1. tetragonal Pb2SnTiO6 (P4/mmm): DFT-PBE unit cell volume (Z = 1) 134.4 Å³
2. trigonal Na2TiF6 (sodium fluorotitanate) (P-31m): DFT-PBEsol unit cell volume 116.6 Å³, number of formula units Z 1, volume per atom 12.96 Å³
3. cubic HfZn3 (Pm-3m): DFT-PBEsol unit cell volume 62.54 Å³, number of atoms in the cell 4, volume per atom 15.64 Å³
4. AgSnAsS4 (Imma): DFT (r2SCAN) unit cell volume 620.8 Å³, number of formula units Z 4
5. Fe2CoNi (Pmmm): PET-OMat-S (machine-learned potential) unit cell volume 45.03 Å³, number of atoms in the cell 4
6. Sr2MnZnO2Se2 (Cm): hybrid DFT (HSE06) unit cell volume 339.8 Å³, number of formula units Z 2
7. tetragonal Mn2SnAl (P4/mmm): DFT-PBEsol unit cell volume (Z = 1) 57.42 Å³, volume per atom 14.35 Å³
8. Hf7S9 (Cm): r2SCAN+rVV10 unit cell volume (Z = 2) 593.6 Å³, volume per atom 18.55 Å³